Formula	Symmetry	Case	Theory	Remark	Result
Ti(0001) contact to ML WSSe (Se side down)	-	-	r2SCAN+rVV10 with HSE06 band edges	this method failed a lab check: a barrier's change between two contacts, against spectra	electron injection barrier 0.90 eV; hole injection barrier 1.03 eV
ordered Mg0.5Cd0.25Zn0.25O	I-42m, no. 121	-	PET-OMat-S (machine-learned potential)	-	V/N 13 Å^3/atom
Zn0.75Ni0.25TiO3	R-3, no. 148	configurationally random alloy	r2SCAN+U	-	density ρ 5.16 g cm⁻³; volume expansion relative to Vegard's rule 0.0 %
Ti3InO	Pm-3m	-	r2SCAN	-	elastic shear modulus 83.0 GPa; E-modulus 208 GPa; Poisson's coefficient ν 0.25; density ρ 6.14 g cm⁻³; bulk modulus (K) 138 GPa; universal anisotropy factor AU 0.00
Rh2SnAs	Pmn21	-	r2SCAN	-	number of electrons in occupied 4s states per As atom 1.6; barycentre of the filled part of the As 4s band referenced to the Fermi energy -11.92 eV; number of electrons in occupied 4p states per As atom 3.3; barycentre of the filled part of the As 4p band referenced to the Fermi energy -4.42 eV
AgRu2O4	Pnma	(100) surface	r2SCAN	-	r²SCAN adsorption energy of F -0.52 eV
YNiSb	F-43m, no. 216	T/K = 300	r2SCAN	-	third-order anharmonic force in classically sampled thermal configurations as a percent of the harmonic force 14; percentage of the inverse lifetime of heat-carrying phonons due to four-phonon collisions 12; coherence contribution to lattice thermal conductivity in percent 1
Fm-3m Ac(111) on R-3m NaLuS2(0001), fit 2	-	-	r2SCAN+rVV10	this method failed a lab check: work of separation	W_sep 0.755 J/m2
TlCaHfF7	Cmcm	-	HSE06	-	calculated min. direct gap 6.77 eV; calculated band gap including spin-orbit coupling 6.41 eV; calculated lowest direct energy gap with spin–orbit effects 6.48 eV
NaMg2IO6	Pnnm	-	r2SCAN	-	bulk modulus 117 GPa
MgRuGa	Cmcm	-	r2SCAN	metallic, and in good metals electrons carry most of the heat	κel at 300 K from the Wiedemann–Franz relation 26 W m-1 K-1; B/G 1.31; longitudinal wave speed cL 4.68 km/s; shear sound velocity 2.88 km/s; average sound velocity 3.18 km/s; Debye temperature θD 378 K; minimum phonon thermal conductivity 0.93 W m-1 K-1
half-Heusler ZrRuTe	-	temperature: 300	Boltzmann equation in r2SCAN	-	isotropic average of the lattice thermal conductivity at 300 K at the r2SCAN level 18.6 W m-1 K-1; 300 K lattice thermal conductivity (LTC) in the lowest-κ direction from r2SCAN Boltzmann transport calculations 18.62 W m-1 K-1; ratio of maximum to minimum directional lattice thermal conductivity at 300 K from the Boltzmann transport equation with the r2SCAN functional 1.00; r2SCAN BTE mode-averaged phonon linewidth normalized by frequency at 300 K 0.33 %; relative coherence contribution to the lattice thermal conductivity at 300 K (BTE, r2SCAN) 0.48 %
Li2CuP	P63/mmc, no. 194	-	r2SCAN	-	distance between the nearest copper and phosphorus atoms 2.31 angstrom; nearest-neighbour Li–Li distance 2.55 angstrom
Cu2CoO3	Pmmn, no. 59	T/K = 300	r2SCAN+U	-	frequency at 50% cumulative lattice thermal conductivity 65 cm⁻¹; frequency at 90% cumulative lattice thermal conductivity 221 cm⁻¹
ordered Mg0.5Hg0.25Zn0.25Se	I-42m, no. 121	-	HSE06	-	calculated bandgap 2.1 eV
SnVTe4	C2/m, no. 12	Sn-119 Mossbauer data	r2SCAN+rVV10	-	isomer shift (IS) at the Sn site relative to CaSnO3 or SnO2 2.12 mm/s; tin quadrupole splitting Δ 0.08 mm/s; tin electric field gradient (Vzz) -0.87 ×10²¹ V/m²; electric field gradient asymmetry η at the tin nucleus 0.86